Task: estimate the r²SCAN result for TiNb2Mo3 [P4/mmm].
Answer: volume of the unit cell (Z = 1) 98.16 Å³

Q: What does PET-MAD-S 1.6 (machine-learned potential) give for Pd5NiHf3Mg3 [Cmm2]?
A: The volume of the unit cell is 413.0 Å³, the number of formula units Z is 2 and the volume per atom is 17.21 Å³.

Task: estimate the PBEsol result for IrMoV2 [P4/mmm].
Answer: volume of the unit cell 54.76 Å³, number of atoms in the cell 4 and volume per atom 13.69 Å³

Task: estimate the PBE+D3(BJ) result for Rb5PH2 [P4/mmm].
Answer: volume of the unit cell (Z = 1) 292.5 Å³ and volume per atom 36.56 Å³

Q: What does PBEsol give for Pb2MgSSe2 [P3m1]?
A: The volume of the unit cell is 148.5 Å³, the number of formula units Z is 1 and the volume per atom is 24.75 Å³.

Task: estimate the r²SCAN result for PtPr2O4 [Cmce].
Answer: volume of the unit cell (28 atoms) 419.2 Å³

Task: estimate the r²SCAN result for Ni9Y2Ca [R3m].
Answer: volume of the unit cell (hexagonal axes, 36 atoms) 507.2 Å³

Task: estimate the PBEsol result for HfVTi2O8 [Cmm2].
Answer: volume of the unit cell 256.5 Å³, number of formula units Z 2 and volume per atom 10.69 Å³

Q: What does PBEsol give for Pt5Ba6O15 [R32]?
A: The volume of the unit cell (hexagonal axes) is 1192 Å³ and the number of formula units Z is 3.

Task: estimate the r²SCAN result for Ru3V [P6_3/mmc].
Answer: volume of the unit cell (Z = 2) 107.4 Å³ and volume per atom 13.42 Å³

Task: estimate the HSE06 result for Zn8Se7S [F-43m].
Answer: volume of the unit cell 1455 Å³ and number of formula units Z 4

Q: What does r²SCAN give for ordered W0.2Mo0.8 [R-3m]?
A: The volume of the unit cell (hexagonal axes) is 235.3 Å³, the number of atoms in the cell is 15 and the volume per atom is 15.69 Å³.

Q: What does r2SCAN+rVV10 give for LiLaYTiO5Cl [P4/nmm]?
A: The volume of the unit cell is 277.0 Å³ and the number of formula units Z is 2.

Task: estimate the PBEsol result for Bi4Gd2O8ICl [I4/mmm].
Answer: volume of the unit cell 561.8 Å³ and number of formula units Z 2

Task: estimate the r²SCAN result for SnAg3Pd6 [C2/m].
Answer: volume of the unit cell 319.8 Å³, number of formula units Z 2 and volume per atom 15.99 Å³

Task: estimate the r2SCAN+rVV10 result for Pb2ThO4 [P4/nmm].
Answer: volume of the unit cell 245.8 Å³ and number of formula units Z 2

Task: estimate the LDA result for ordered Zn0.5Cd0.5O [P4/mmm].
Answer: volume of the unit cell (4 atoms) 44.66 Å³

Q: What does PBE give for Cs3SbS3 [R3c]?
A: The volume of the unit cell (hexagonal axes) is 1738 Å³ and the number of formula units Z is 6.

Q: What does r²SCAN give for ordered Rb1.25K0.75O [Pm]?
A: The volume of the unit cell is 262.8 Å³ and the number of atoms in the cell is 12.

Task: estimate the r²SCAN result for Ga6P2AsSb3 [P3m1].
Answer: volume of the unit cell (12 atoms) 298.3 Å³

Task: estimate the GFN1-xTB (tight binding) result for B5N4P [Imm2].
Answer: volume of the unit cell (Z = 2) 140.1 Å³

Task: estimate the PW91 result for Pd2LiSb [Fm-3m].
Answer: volume of the unit cell (16 atoms) 263.4 Å³ and volume per atom 16.46 Å³

Task: estimate the r²SCAN result for Ca3Au4Ga7 [Immm].
Answer: volume of the unit cell 546.0 Å³ and number of atoms in the cell 28

Q: What does PBEsol give for NiPt2IrMo4 [Amm2]?
A: The volume of the unit cell is 230.3 Å³ and the number of formula units Z is 2.